CrTiTe4 [P2/m]
functional: r2SCAN+rVV10
maximum local spin magnetic moment μ_spin within a sphere: 2.98 Bohr magnetons

CaIr2O6 [P-31m]
functional: r²SCAN
maximum local spin magnetic moment μ_spin within a sphere: 0.73 Bohr magnetons

MoMn2P [Cmcm]
functional: r²SCAN
maximum local spin magnetic moment μ_spin within a sphere: 2.72 Bohr magnetons
E(best non-AM order) − E(best AM order): -45 meV per magnetic atom

Li3USn2S6 [C2/m]
functional: r²SCAN
maximum local spin magnetic moment μ_spin within a sphere: 1.23 Bohr magnetons

KCoO2 [P4/nmm]
functional: r2SCAN+U
maximum local spin magnetic moment μ_spin within a sphere: 2.68 Bohr magnetons

molybdenum iron boride [Immm]
functional: r²SCAN
maximum local spin magnetic moment μ_spin within a sphere: 1.82 Bohr magnetons

CeMgSi2 [I41/amd]
functional: r²SCAN
maximum local spin magnetic moment μ_spin within a sphere: 0.95 Bohr magnetons
E(best non-AM order) − E(best AM order): -1.8 meV per magnetic atom

GaCrWO6 [P42nm]
functional: r2SCAN+U
maximum local spin magnetic moment μ_spin within a sphere: 2.41 Bohr magnetons
E(best non-AM order) − E(best AM order): -0.4 meV per magnetic atom

MnFe2Ge3 [Cmmm]
functional: r²SCAN
maximum local spin magnetic moment μ_spin within a sphere: 2.52 Bohr magnetons

Ca2PtN2 [I4/mmm]
functional: r²SCAN
maximum local spin magnetic moment μ_spin within a sphere: 0.51 Bohr magnetons

TiFeCuGa [F-43m]
functional: r²SCAN
maximum local spin magnetic moment μ_spin within a sphere: 2.01 Bohr magnetons

Li2CeNpS4 [P2/m]
functional: r²SCAN
maximum local spin magnetic moment μ_spin within a sphere: 3.64 Bohr magnetons